Mg2OsSi (space group P6_3/mmc, No. 194)
functional: DFT (r2SCAN)
net moment: 0.00 μB/formula unit

Hf2TaGe2 (space group P4/mbm, No. 127)
functional: DFT (r2SCAN)
net moment: 0.00 μB/formula unit

WSe2O7 (space group P1)
functional: r²SCAN+rVV10
net moment: 0.00 μB/formula unit

Ir3Co3Al2 (space group P-6m2, No. 187)
functional: vdW-DF2
remark: another spin order may be lower
net moment: 5.43 μB/formula unit

FeGaI6 (space group Cm, No. 8)
functional: DFT (LDA)
remark: another spin order may be lower
net moment: 5.00 μB/formula unit

Fe3Pt4Al (space group Pmmm, No. 47)
functional: HISS
net moment: 10.72 μB/formula unit

Co2FeSbO6 (space group R3, No. 146)
functional: r²SCAN+U
net moment: 1.0 μB/formula unit

Fe2InSi (space group P4/mmm, No. 123)
functional: hybrid DFT (HSE06)
remark: doubtful: the cell isn't fully relaxed; another spin order may be lower
net moment: 4.92 μB/formula unit

K3(TeO3)I (space group P3)
functional: DFT (r2SCAN)
net moment: 0.00 μB/formula unit

Zr3Fe4Ge2Si2 (space group Immm, No. 71)
functional: DFT (r2SCAN)
net moment: 0.00 μB/formula unit

VCuBr2F (space group P2/m, No. 10)
functional: HSE03
remark: another spin order may be lower
net moment: 3.0 μB/formula unit

MgGa2H2F6 (space group C2/m, No. 12)
functional: r²SCAN+rVV10
net moment: 0.00 μB/formula unit

VMo3Ru4 (space group P-6m2, No. 187)
functional: WC
remark: another spin order may be lower
net moment: 0.71 μB/formula unit

NaLiCuF6 (space group P-31c)
functional: DFT (r2SCAN)
remark: another spin order may be lower
net moment: 1.00 μB/formula unit

C8H13BaCoNO10 (space group P-1)
functional: r²SCAN+U+rVV10
net moment: 3.00 μB/formula unit

MnZn3P2O9 (space group C2/m)
functional: DFT (r2SCAN)
net moment: 0.00 μB/formula unit

Tl8S3I2 (space group C2/m)
functional: r²SCAN+rVV10
net moment: 0.00 μB/formula unit

6R-lead(II) iodide (space group R-3m, No. 166)
functional: r²SCAN+rVV10
net moment: 0.00 μB/formula unit

Fe9ZnGe2 (space group P-3m1, No. 164)
functional: DFT (r2SCAN)
net moment: 22.52 μB/formula unit

VNi (space group Pmma, No. 51)
functional: DFT (r2SCAN)
remark: other calculations of this phase find no net moment
net moment: 0.67 μB/formula unit

NaLi3Zn2O4 (space group C2)
functional: DFT (r2SCAN)
net moment: 0.00 μB/formula unit

Li4Fe2Zr2O9 (space group Cmmm)
functional: r²SCAN+U
net moment: 0.00 μB/formula unit

Cu7Zr16N16Se12 (space group Pm)
functional: DFT (r2SCAN)
net moment: 0.00 μB/formula unit

Fe9Co7 (space group Pm-3m, No. 221)
functional: DFT (r2SCAN)
net moment: 38.55 μB/formula unit

BaNiZnF6 (space group P312, No. 149)
functional: DFT (PBEsol)
remark: another spin order may be lower
net moment: 2.00 μB/formula unit

CsCu2F7 (space group Cmmm)
functional: DFT (r2SCAN)
net moment: 0.00 μB/formula unit

Ti6Co7Ga16 (space group I4/mmm, No. 139)
functional: DFT (r2SCAN)
net moment: 2.48 μB/formula unit

RbLi2AcF6 (space group P4/mmm, No. 123)
functional: DFT (PBEsol)
net moment: 0.00 μB/formula unit

NaCuFe2O4 (space group C2, No. 5)
functional: DFT (r2SCAN)
net moment: 0.00 μB/formula unit

TiIrZn2 (space group Fm-3m, No. 225)
functional: DFT (r2SCAN)
net moment: 0.00 μB/formula unit

GaMo4S8 (space group F-43m, No. 216)
functional: r²SCANh
net moment: 1.00 μB/formula unit

FeCo2PtNi4 (space group P4mm, No. 99)
functional: DFT (r2SCAN)
remark: another spin order may be lower
net moment: 9.84 μB/formula unit